DFT results

Ba2HfNbN4 (P4mm) by r²SCAN -> imaginary part of the interband dielectric function at 0.5 eV 3.4, imaginary part of the interband dielectric function at 0.75 eV 2.0, imaginary part of the interband dielectric function at 1 eV 4.2, imaginary part of the interband dielectric function at 1.25 eV 3.5, imaginary part of the interband dielectric function at 1.5 eV 3.3, imaginary part of the interband dielectric function at 2 eV 1.4